formula & space group & system & method & remark & result & observed \\
\hline
Nb3VMn2 intermetallic & P4/mmm & - & DFT (r2SCAN) & - & product of resistivity and electron mean free path along the least favourable axis 14.2 ×10⁻¹⁶ Ω m² & - \\
Ru5Si3 (ruthenium silicide) & Cm & - & DFT (r2SCAN) & - & bare plasma frequency ωpl 2.43 eV; √⟨v_F²⟩ 2.27 ×10⁵ m/s; bulk resistivity × electron mean free path 20.8 ×10⁻¹⁶ Ω m²; lowest plasma frequency ωp 2.07 eV; Drude plasma energy (maximum over directions) 2.94 eV; figure of merit ρλ along the optimal transport axis 15.9 ×10⁻¹⁶ Ω m² & - \\
Mg2Cd2Se2TeS & P1 & - & DFT (PBEsol) & - & conduction-band effective mass 0.15 m_e & - \\
perovskite magnesium metagermanate & - & - & DFT (PBEsol) & - & isotropic shear modulus μ (Hill approximation) 116.9 GPa; VRH Young's modulus 293.5 GPa; ν (Hill average) 0.255; polycrystalline longitudinal sound velocity 8.275 km s⁻¹; polycrystalline shear wave velocity 4.743 km s⁻¹ & MgGeO3 (ilmenite structure, R-3): longitudinal speed of sound 7.97 km/s (polycrystal), transverse speed of sound 4.21 km/s (polycrystal) \\
amorphous In0.66Sn0.17Zn0.17Ox & - & - & r2SCAN with HSE06's shift & a learned potential made the glass & refractive index n at λ = 633 nm 2.142 & - \\
Rh3Ni7 & C2/m & - & vdW-DF-cx & - & magnetic moment per atom 0.59 μB per atom & - \\
BaTiV2O8 & P-3m1 & - & DFT (r2SCAN) & - & ∂Eg/∂p 13.6 meV/GPa; calculated change in band gap per unit volumetric strain -1.00 eV; calculated direct-gap volume deformation potential aV -1.00 eV; bulk modulus (K) 73.8 GPa & - \\
Rb3UF7 (rubidium uranium fluoride) & Cm & - & r2SCAN+U & - & magnetization 0.098 T & - \\
Ba2HgO2Br2 & C2/m & - & DFT (PBEsol) & - & isotropic shear modulus μ (Hill approximation) 15.54 GPa; VRH Young's modulus 41.08 GPa; ν (Hill average) 0.322; polycrystalline longitudinal sound velocity 3.090 km s⁻¹; polycrystalline shear wave velocity 1.585 km s⁻¹ & - \\
Na2Rh2GeSe6 & C2/m & - & hybrid DFT (HSE06) & - & calculated minimum vertical gap between the valence and conduction bands 1.98 eV; calculated fundamental gap including spin–orbit effects 1.81 eV & - \\
BaPtCu intermetallic & P-6m2 & - & DFT (r2SCAN) & - & λ at the reflectance dip 690 nm; reflectivity at the bottom of the spectral dip 38 % & - \\
KC3O3 & Fddd & - & DFT (r2SCAN) & - & rigidity modulus 8.1 GPa; elastic modulus (E) 21.6 GPa; transverse contraction ratio 0.33; crystal density 2.05 g/cm^3; bulk modulus (K) 18.6 GPa; universal elastic anisotropy (AU) 2.2 & - \\
Pd2Ag2AuIn2 & C2/m & - & DFT (r2SCAN) & - & product of resistivity and electron mean free path along the least favourable axis 13.5 ×10⁻¹⁶ Ω m² & - \\
LaRuPd2Ga4 intermetallic & R-3m & - & DFT (r2SCAN) & - & L* (CIELAB colour) 76; a* value -1; b* (CIELAB color) 2; chroma in the CIE L*a*b* colour space 2 & - \\
CoNi4Pt intermetallic & Imma & - & r2SCAN with spin–orbit coupling & - & magnetocrystalline anisotropy coefficient 2.14 MJ/m³; anisotropy field Ba 6.1 T; magnetic hardness parameter √(K/(μ₀M_s²)) 1.86; upper bound on (BH)_max 155 kJ/m³; spin magnetization 0.88 T & - \\
Zr6CuSn & Pm-3 & - & hybrid DFT (HSE06) & - & DOS near EF (about ±0.2 eV) 0.412 states/eV per atom & - \\
LaUSe4 & C2/m & - & r2SCAN+rVV10 shifted to the HSE06 gap & - & long-wavelength refractive index 2.75; high-frequency dielectric constant ε∞ 7.58; n at 589 nm 3.44; optical birefringence (λ → ∞) 0.305; Δn at 589 nm 0.616; photon energy at which the direct absorption coefficient reaches 1 μm⁻¹ 1.82 eV & - \\
HoScPd intermetallic & Pnma & (210) surface & DFT (r2SCAN) & - & surface energy σ 1.25 J/m² & - \\
orthorhombic zinc tantalate & - & Ta interstitial & DD-RSH-CAM & further charges may be stable & (0/1-) level relative to the valence band maximum 5.14 eV; (0/1-) level's depth below the conduction band minimum 0.61 eV & - \\
Sr2HfO4 (strontium hafnium oxide) & P42/ncm & - & DFT (r2SCAN) & - & electron polaron coupling constant α 2.58; polaronic binding energy of a conduction electron 175 meV; e⁻ polaron eff. mass 1.1 m_e; average energy of the polar longitudinal-optic modes 65 meV & - \\
La3Mg2Co & Cmmm & - & DFT (r2SCAN) & - & orbital-resolved DOS at EF for La 5d (eV⁻¹ per La atom) 1.16; orbital-resolved DOS at EF for La 4f (eV⁻¹ per La atom) 0.12; orbital-resolved DOS at EF for Co 3d (eV⁻¹ per Co atom) 0.48 & - \\
Ho3Al5O12 (holmium aluminum oxide) & Ia-3d & - & DFT (r2SCAN) & 4f levels left out & E_hull 0.0 meV/atom; crystal density 6.38 g/cm^3 & density 6.3 g/cm³ (garnet) \\
ScBO3 & P21 & - & DFT (r2SCAN) & - & rigidity modulus 82 GPa; elastic modulus (E) 212 GPa & - \\
hexagonal BN (0001)/cubic GeTe (100) & - & - & r2SCAN+rVV10 with HSE06 band edges & - & valence band offset Ev(BN) − Ev(GeTe) -2.46 eV; conduction band offset Ec(BN) − Ec(GeTe) 2.78 eV & - \\